{"compound": "K6Au4BrCl", "space_group": "I4/mmm", "method": "r²SCAN+SOC", "cell volume V [Å³]": 717.7, "number of formula units Z": 2}
{"compound": "Pb3SiGe4", "space_group": "P-43m", "method": "DFT (PBEsol)", "volume of the conventional unit cell (Z = 1) [Å³]": 228.3}
{"compound": "sulfur dibromide", "space_group": "I-42d", "method": "r²SCAN+rVV10", "unit-cell volume [Å³]": 720.2, "number of atoms in the cell": 24, "volume per atom [Å³]": 30.01}
{"compound": "MoFe2Si", "space_group": "I4/mmm", "method": "DFT (PBEsol)", "conventional cell volume (8 atoms) [Å³]": 93.59}
{"compound": "PdPtSi", "space_group": "Pm", "method": "PET-OMat-S (machine-learned potential)", "unit cell volume (Z = 3) [Å³]": 132.2}
{"compound": "beta-Mg3As2", "space_group": "P-3m1", "method": "DFT (PBE)", "unit cell volume [Å³]": 109.6, "number of formula units Z": 1, "volume per atom [Å³]": 21.92}
{"compound": "LiBa2TiO6", "space_group": "Fm-3m", "method": "DFT (PBEsol)", "cell volume V [Å³]": 522.3, "number of atoms in the cell": 40, "volume per atom [Å³]": 13.06}
{"compound": "CsLaCo2O6", "space_group": "Fm-3m", "method": "r2SCAN meta-GGA", "unit cell volume (40 atoms) [Å³]": 472.8}
{"compound": "Cu5Pt3Ni6", "space_group": "Cm", "method": "PET-OMat-S (machine-learned potential)", "unit cell volume (Z = 2) [Å³]": 344.5, "volume per atom [Å³]": 12.30}
{"compound": "Sb2O2Se", "space_group": "I4/mmm", "method": "SevenNet-0 (machine-learned potential)", "volume of the unit cell [Å³]": 172.9, "number of atoms in the cell": 10}
{"compound": "ScSn2TaO6", "space_group": "Amm2", "method": "r2SCAN meta-GGA", "unit cell volume (Z = 2) [Å³]": 276.8}
{"compound": "molybdenum digermanide", "space_group": "P6222", "method": "CHGNet 0.3.0 (machine-learned potential)", "volume of the conventional unit cell (9 atoms) [Å³]": 138.8, "volume per atom [Å³]": 15.42}
{"compound": "Ga2BiSbSe8", "space_group": "Cmmm", "method": "DFT (PBEsol)", "conventional cell volume [Å³]": 623.6, "number of atoms in the cell": 24, "volume per atom [Å³]": 25.99}
{"compound": "K2LiGaF6", "space_group": "Fm-3m", "method": "PET-OMAD-S+D3(BJ) (machine-learned potential)", "unit cell volume (Z = 4) [Å³]": 485.5}
{"compound": "Sr3Sc2Cu2O5Te2", "space_group": "I4/mmm", "method": "r2SCAN meta-GGA", "unit-cell volume [Å³]": 484.4, "number of formula units Z": 2}
{"compound": "Ti5V4C6", "space_group": "C2/m", "method": "r2SCAN meta-GGA", "cell volume V [Å³]": 330.0, "number of atoms in the cell": 30}
{"compound": "Hf3Pd12Bi", "space_group": "P4/mmm", "method": "r2SCAN meta-GGA", "volume of the conventional unit cell [Å³]": 258.6, "number of atoms in the cell": 16}
{"compound": "BeZnAs2", "space_group": "Pca21", "method": "HSEsol", "unit cell volume (16 atoms) [Å³]": 271.5}
{"compound": "Ti2V2CN3", "space_group": "Pm", "method": "DFT (PBEsol)", "conventional cell volume (8 atoms) [Å³]": 71.80, "volume per atom [Å³]": 8.975}
{"compound": "Nb6AlGa", "space_group": "Pm-3", "method": "DFT (PBEsol)", "volume of the conventional unit cell [Å³]": 134.9, "number of formula units Z": 1}
{"compound": "AlGa3N2P2", "space_group": "P3m1", "method": "DFT (PBEsol)", "unit cell volume [Å³]": 124.4, "number of atoms in the cell": 8}
{"compound": "Ti2CdN", "space_group": "P-3m1", "method": "r2SCAN meta-GGA", "volume of the unit cell [Å³]": 114.2, "number of atoms in the cell": 8}
{"compound": "YZrNi2", "space_group": "P21/m", "method": "r2SCAN meta-GGA", "unit cell volume (Z = 2) [Å³]": 145.7}
{"compound": "Bi3AsSe6", "space_group": "R3m", "method": "GFN1-xTB (tight binding)", "unit cell volume (hexagonal axes) [Å³]": 740.4, "number of formula units Z": 3}